Calculated properties

Formula	Symmetry	Method	Electrons per atom (filled shells, Zn 3d)	Band centre from the valence band top (filled shells, Zn 3d) [eV]	Electrons per atom (filled shells, Ta 5d)	Band centre from the valence band top (filled shells, Ta 5d) [eV]	Electrons per atom (filled shells, O 2p)	Band centre from the valence band top (filled shells, O 2p) [eV]
Ta2Zn2O7	C2/c	r2SCAN meta-GGA	9.9	-3.93	2.4	-3.50	5.0	-2.43